Simulation summary

Task: estimate the r2SCAN result for Mn5Hg3S8 (P3m1) (remark: not the ground state).
Answer: net spin moment 1.56 Bohr magnetons per atom

Q: What does r2SCAN+U+rVV10 give for C2H18MnN2O12S2 (P-1)?
A: The mean N Bader volume is 12.7 Å³, the mean H Bader volume is 2.8 Å³, the mean Mn Bader volume is 10.2 Å³, the mean C Bader volume is 7.8 Å³, the mean S Bader volume is 3.6 Å³ and the mean O Bader volume is 16.7 Å³.

Q: What does r2SCAN+U give for Na4CrO5 (I4)?
A: The bulk modulus K is 51 GPa.

Task: estimate the r2SCAN+SOC result for C15H10O2 (P-1).
Answer: VB spin splitting 0.00 meV, linear-in-k valence-band spin-splitting parameter 0.00 eV Å, conduction band spin-splitting energy 0.00 meV and conduction band spin splitting parameter αc 0.00 eV Å

Q: What does r2SCAN+rVV10 give for Cs4AuH3 (Pmmm)?
A: The convex hull distance ΔE_hull is 58 meV/atom, the cohesive energy (E_coh) is 1.99 eV per atom, the crystal density is 4.26 g/cc and the formation enthalpy with spin-orbit coupling is -0.233 eV per atom.

Task: estimate the r2SCAN result for Hf and Ti on each other's sites in HfTi3Se (Pnma) (charge: 0).
Answer: formation energy of a close antisite pair 0.64 eV

Task: estimate the r2SCAN with HSE06 band edges result for a vacant P site (VP) in CdGaPS (R3m) (under the most favorable growth conditions for the defect) (remark: further charges may be stable).
Answer: formation energy (charge +3, Fermi level at VBM) 0.20 eV, formation energy (charge +2, Fermi level at VBM) 1.05 eV, formation energy (charge +1, Fermi level at VBM) 1.29 eV, formation energy (charge 0, Fermi level at VBM) 2.52 eV, formation energy (charge -1, Fermi level at VBM) 3.91 eV and formation energy (charge -2, Fermi level at VBM) 5.77 eV

Q: What does r2SCAN+rVV10 give for RbTlCeCl6 (P-31c)?
A: The number of electrons in occupied 4f states per Ce atom is 1.0, the DOS-weighted average of E − E_VBM over occupied Ce 4f states is -1.23 eV, the number of electrons in occupied 3p states per Cl atom is 5.4 and the DOS-weighted average of E − E_VBM over occupied Cl 3p states is -1.60 eV.

Task: estimate the r2SCAN+rVV10 result for CsTl2SeF (P2_1/m).
Answer: hole effective mass along the b axis 0.29 m_0, hole mass along the a-axis 0.38 m_0 and out-of-plane hole effective mass (⊥ ab) 11 m_0

Q: What does r2SCAN+U give for NiSiO3 (C2/c) (at 300 K)?
A: The lattice thermal conductivity along the a axis is 4.8 W/m-K, the lattice thermal conductivity along the b axis is 3.7 W/m-K and the κL along c is 8.5 W/m-K.

Q: What does r2SCAN, with HSE06's ε∞ give for GdW2O6N (Pa-3)?
A: The highest Γ-point phonon frequency including LO–TO splitting is 1176 cm-1 and the negative-permittivity bandwidth in the 770–1250 cm⁻¹ range is 160 cm-1.

Task: estimate the r2SCAN result for Nb5PdPt4 (P4/mmm).
Answer: formation energy from the elements -0.63 eV per atom

Q: What does r2SCAN shifted to the HSE06 gap give for thallium(I) hexafluoroantimonate (R-3m)?
A: The refractive index in the long-wavelength limit is 1.57, the optical dielectric constant is 2.48, the refractive index n (λ = 589 nm) is 1.59, the zero-frequency electronic birefringence Δn(0) is 0.015, the birefringence Δn at 589 nm is 0.016 and the Vd is 43.

Q: What does rev-vdW-DF2 give for tritin tetraoxide (P2_1/c) (-3% (100) biaxial strain)?
A: The atomic volume is 16.1 Å³ per atom.

Q: What does r2SCAN give for CsCuS (Cmcm)?
A: The formation energy from the elements is -0.92 eV per atom.

Q: What does r2SCAN give for Ta2ON2 (Ibca)?
A: The net spin moment is 0.00 Bohr magnetons per atom.

Task: estimate the r2SCAN result for Cr2CoGa (P3m1).
Answer: formation energy from the elements -0.06 eV per atom

Q: What does r2SCAN give for G-lanthanum pyrosilicate (P2_1/c)?
A: The electron effective mass at 2° from the a axis is 6.9 m_0.

Q: What does r2SCAN give for Zr6PtAl2 (P-62m)?
A: The formation energy from the elements is -0.54 eV per atom.

Q: What does r2SCAN+rVV10 give for Sn3S4 (R-3m)?
A: The atomic volume is 23.5 Å³ per atom.

Q: What does HSE06 give for SnGe3 (I-42d) (remark: doubtful)?
A: The theoretical direct band gap is 0.225 eV.

Q: What does r2SCAN give for Ca2Au3GaAl4 (P-4m2)?
A: The density of states at the Fermi level with spin-orbit coupling is 0.41 per eV per atom.

Q: What does r2SCAN+rVV10 give for Th4GeTe4 (C2/m)?
A: The mean Th Bader volume is 25.2 Å³, the mean Ge Bader volume is 30.8 Å³ and the mean Te Bader volume is 41.5 Å³.

Task: estimate the r2SCAN+U result for TlUV2O8 (P-3m1).
Answer: number of electrons in occupied 6s states per Tl atom 1.9, DOS-weighted average of E − E_VBM over occupied Tl 6s states -2.83 eV, number of electrons in occupied 6p states per Tl atom 0.3, DOS-weighted average of E − E_VBM over occupied Tl 6p states -3.32 eV, number of electrons in occupied 6d states per U atom 1.5 and DOS-weighted average of E − E_VBM over occupied U 6d states -4.05 eV

Q: What does r2SCAN+rVV10 give for Na2LaBiSe4 (P2/m)?
A: The number of electrons in occupied 4p states per Se atom is 4.8 and the DOS-weighted average of E − E_VBM over occupied Se 4p states is -1.54 eV.

Q: What does r2SCAN+U give for LiAg2MnCl6 (P1)?
A: The atomic volume is 23.3 Å³ per atom.

Q: What does r2SCAN+rVV10 give for Ba2AuHfSe5 (Cmc2_1)?
A: The Ba 5d contribution to N(EF) in states per eV per Ba atom is 0.035, the Au 5d contribution to N(EF) in states per eV per Au atom is 0.29, the Hf 5d contribution to N(EF) in states per eV per Hf atom is 0.031 and the Se 4p contribution to N(EF) in states per eV per Se atom is 0.24.

Task: estimate the r2SCAN result for Ti4Zn3Ga (Pmmm).
Answer: D(EF) 0.45 per eV per atom

Q: What does r2SCAN give for Cd4Pd2GaAl (P-6m2) (+2.4% (0001) biaxial strain)?
A: The lattice strain Δd/d0 of the (0001) planes is -1.656 %.

Task: estimate the LDA result for TaRuNiZn (F-43m).
Answer: atomic volume 13.4 Å³ per atom

Q: What does r2SCAN give for Tb2GeTaN5 (Cmc2_1)?
A: The conduction-band effective mass along a is 0.19 m_0, the me* along c is 0.71 m_0 and the electron effective mass me* along the b direction is 1.0 m_0.

Q: What does r2SCAN give for Sc8CAs3Se4 (R-3m)?
A: The atomic volume is 19.5 Å³ per atom.